DFT results

- PtSrZn2 in Cmcm: r²SCAN energy above hull 12 meV/atom, cohesive energy 3.23 eV/atom, states at Fermi level 0.47 per eV per atom, unenhanced Sommerfeld coefficient 4.40 mJ/(mol K²), density 7.96 g/cm³, formation energy with spin-orbit coupling -0.601 eV/atom
- Cu2MgSiSe2S2 in Fmm2: r²SCAN isochoric heat capacity (50 K) 52.8 J/(mol K), isochoric heat capacity (100 K) 107.2 J/(mol K), isochoric heat capacity (200 K) 160.0 J/(mol K), isochoric heat capacity (298 K) 179.2 J/(mol K), isochoric heat capacity (600 K) 193.6 J/(mol K), isochoric heat capacity (1000 K) 197.6 J/(mol K)
- Ge2Pd2PtRh in Pmc2_1: r²SCAN energy above hull 20 meV/atom, cohesive energy 5.01 eV/atom, states at Fermi level 0.24 per eV per atom, unenhanced Sommerfeld coefficient 3.42 mJ/(mol K²), density 12.2 g/cm³, formation energy with spin-orbit coupling -0.481 eV/atom
- CSe3V3 in P2_1/m: r²SCAN energy above hull 157 meV/atom, cohesive energy 4.93 eV/atom, states at Fermi level 0.28 per eV per atom, unenhanced Sommerfeld coefficient 4.62 mJ/(mol K²), density 5.76 g/cm³